[r2SCAN with spin–orbit coupling] M'-type TaLuO4, conduction-band electrons: Seebeck coefficient at 300 K and a carrier concentration of 1e+18 cm⁻³ = -662 uV/K, Seebeck coefficient at 300 K and a carrier concentration of 1e+19 cm⁻³ = -464 uV/K, Seebeck coefficient at 300 K and a carrier concentration of 1e+20 cm⁻³ = -269 uV/K, Seebeck coefficient at 300 K and a carrier concentration of 1e+21 cm⁻³ = -100 uV/K
[r2SCAN meta-GGA] Ti5Rh6Zn [Immm]: shear modulus = 65.0 GPa, Young's modulus E = 176 GPa, Poisson's ratio ν = 0.35, mass density = 8.82 g/cm3, bulk modulus under hydrostatic loading = 201 GPa, A^U = 0.46
[EAM (force field)] Cu6PtNi [P4/mmm, #123]: C44 = 94.45 GPa, Poisson's ratio ν_H in the Hill approximation = 0.320, v_L (polycrystal) = 4.515 km/s, transverse wave speed c_T in a polycrystalline solid = 2.322 km/s, θ_D^el = 342.0 K
[r2SCAN with HSE06 band edges] Mg2InPN4 [Pmn21], In on N's site, site 4b at 0.21 0.82 0.1 (remark: further charges may be stable): number of unpaired electrons per defect of charge +4 = 0.00, number of unpaired electrons per defect of charge +3 = 1, number of unpaired electrons per defect of charge +2 = 0.00, number of unpaired electrons per defect of charge +1 = 1, number of unpaired electrons per defect of charge 0 = 0.00, number of unpaired electrons per defect of charge -1 = 1
[r2SCAN meta-GGA] ordered Cd0.75Zn0.25P2 [P21, #4]: bulk modulus K = 65 GPa
[r2SCAN meta-GGA] Mg2Ca [Fd-3m, #227] (remark: metallic, and in good metals electrons carry most of the heat): electron thermal conductivity k_e at 300 K (WF law) = 79 W/(m·K), Pugh ratio (K/G) = 1.39, compressional wave velocity = 5.98 km/s, shear-wave speed c_s = 3.63 km/s, average sound velocity = 4.01 km/s, θ_D = 392 K, minimum phonon thermal conductivity = 0.79 W/(m·K); vs lab value: Mg2Ca (P63/mmc): Debye temperature 426 K (from elastic constants)
[r2SCAN+U] WFe3Sr4O12 [P4/mmm, #123]: effective density of states for holes at T = 300 K = 1.1e+20 per cm³, splitting between the top valence band and the next same-spin band = 0.20 eV, energy spacing ΔE between the α- and β-spin valence-band tops = 0.27 eV
[r2SCAN with HSE06 band edges] hexagonal Ga2S3, Ga self-interstitial (Ga_i), optimal growth conditions for forming the defect: energy of formation for net charge -3 with the electron chemical potential at the VBM = 11.75 eV
[r2SCAN+rVV10 with HSE06 band edges] CdSiSb2 [I-42d], Cd vacancy, in the growth that favours it most: energy of formation for net charge 0 with the electron chemical potential at the VBM = 1.56 eV, energy of formation for net charge -1 with the electron chemical potential at the VBM = 1.58 eV, energy of formation for net charge -2 with the electron chemical potential at the VBM = 1.63 eV
[r2SCAN+rVV10] Cd3AgCl8 [C2/m, #12]: nearest-neighbour Ag–Cl distance = 2.44 Å, nearest-neighbour Cd–Cl distance = 2.59 Å
[HSE06 hybrid DFT] Ga2Co3B2 [Cmmm, #65]: formation energy from the elements = 0.02 eV/atom
[r2SCAN meta-GGA] Li2Cu2TiS4 [I-42m]: average atomic basin volume of lithium from Bader analysis = 3.8 Å^3, average atomic basin volume of copper from Bader analysis = 14.4 Å^3, average atomic basin volume of titanium from Bader analysis = 9.5 Å^3, average atomic basin volume of sulfur from Bader analysis = 31.2 Å^3
[r2SCAN meta-GGA] Mo4WCoNbTa2 [Cm, #8]: magnetic moment per atom = 0.21 Bohr magnetons per atom
[r2SCAN meta-GGA] VMoB2 [Pmc21]: absorption cross section per unit volume of a small sphere in water from 400 to 700 nm = 14 μm²/μm³, absorption cross section per unit volume of a small sphere in water from 700 to 1350 nm = 5.2 μm²/μm³
[r2SCAN+rVV10] AlCuTe2 [Pm, #6]: hull distance = 55 meV/atom, cohesive energy per atom = 3.56 eV/atom, mass density = 5.45 g/cm3, formation energy per atom including spin-orbit coupling = -0.332 eV/atom; vs lab value: AlCuTe2 (chalcopyrite, I-42d): density 5.5 g/cm³
[r2SCAN meta-GGA] CoFeHfB2 [I-4m2, #119]: absolute value of eQV_zz/h at the boron nucleus = 0.194 MHz, highest B NQR frequency = 0.107 MHz
[MACE-MPA-0 (machine-learned potential)] Ni3Ge2 [P2/c, #13], Ga on the Ge site (GaGe) (6-fold site), site fraction 1/12: substitution energy E_sub = -0.32 eV
[r2SCAN+rVV10 with HSE06 band edges] RbTbSe2 (10-14)/SiC (110) [F-43m] stack (remark: 4f levels left out): E_v(RbTbSe2) - E_v(SiC) = -0.178 eV, E_c(RbTbSe2) - E_c(SiC) = 0.137 eV
[r2SCAN with spin–orbit coupling] SnCdSbP [I212121, #24] (remark: The undoped crystal's own electrons and holes change the coefficient by 10 μV/K or more up to 10¹⁸ per cm³ at 300 K, up to 10¹⁹ at 600 K and up to 10²⁰ at 900 K, and the second set's often at heavier doping and lower temperature too. Those values, of which some even have their sign reversed, hang on the gap, and on giving electrons and holes the same relaxation time. r2SCAN usually makes a gap too narrow. HSE06 gives these bands a gap of 0.28 eV): Seebeck coefficient S (undoped, DOS scattering, 300 K) = -65 uV/K, Seebeck coefficient S (undoped, DOS scattering, 600 K) = -37 uV/K, Seebeck coefficient S (undoped, DOS scattering, 900 K) = -27 uV/K
[BLYP] Ti3NbC3 [Cmcm]: D(E) averaged from about 0.4 eV below to about 0.4 eV above E_F = 0.405 states/eV per atom
[r2SCAN+rVV10] Pt(001) on Si2N2O(010) (sinoite structure) (remark: this method failed its lab check): work of separation (WoS) = 2.37 J m-2, W_adh (upper limit 2 × metal surface energy) = 2.37 J m-2, contact angle = 93 °
[r2SCAN meta-GGA] VMoNiIr [Pmmm]: absorptive part of the interband relative permittivity at 3 eV = 27, absorptive part of the interband relative permittivity at 5 eV = 9.9
[HSE06 hybrid DFT] SnAl2O5 [P2/m, #10]: theoretical lowest direct bandgap = 3.95 eV, theoretical E_g (with SOC) = 3.94 eV
[r2SCAN meta-GGA] Ca4LaO(BO3)3 [Cm] (remark: signs depend on the cell's orientation): Pockels coefficient r42 = -2.15 pm/V, Pockels coefficient r33 = 1.30 pm/V, Pockels coefficient r21 = -1.21 pm/V, Pockels coefficient r31 = 1.19 pm/V, Pockels coefficient r53 = 1.13 pm/V, Pockels coefficient r11 = 0.74 pm/V
[r2SCAN meta-GGA] Cu2PSe4 [I-42m, #121]: electron–phonon mass-enhancement parameter λ = 0.55, percentage of the electron-phonon coupling constant λ from the three lowest branches = 33 %, T_c = 1.2 K, superconducting Tc from anisotropic theory = 1.4 K, Tc (McMillan) = 1.5 K, T_c^AD = 1.6 K
[r2SCAN with HSE06 band edges] W2B/F-terminated diamond (001) interface (remark: this method failed its lab check): n-type barrier height = 0.78 eV, p-type barrier height = 4.52 eV
[r2SCAN meta-GGA] Nb4PdCo2S12 [C2/m, #12], (20-1) face, treated as non-magnetic: work function = 5.98 eV
[r2SCAN meta-GGA] IrNi2Ta [P4/mmm, #123]: reflectivity at 450 nm = 60 %, reflectivity at 550 nm = 64 %, reflectivity at 633 nm = 65 %, reflectivity at 650 nm = 64 %
[HSE06 hybrid DFT] AcMgCsF6 [Imma, #74]: theoretical E_gap = 8.29 eV
[r2SCAN meta-GGA] ordered In0.75Al0.25N [Cm, #8]: m_e* along b = 0.11 mₑ, m_e* at 4° from the (100) plane normal = 0.11 mₑ, conduction-band effective mass at 4° from the c axis = 0.13 mₑ
[r2SCAN+rVV10] BiK2Fr4Sb [P-6m2, #187]: formation energy from the elements = -0.50 eV/atom
[r2SCAN meta-GGA] ErTb2K3O6 [C2/m, #12] (remark: 4f levels left out): hull distance = 1 meV/atom, mass density = 6.04 g/cm3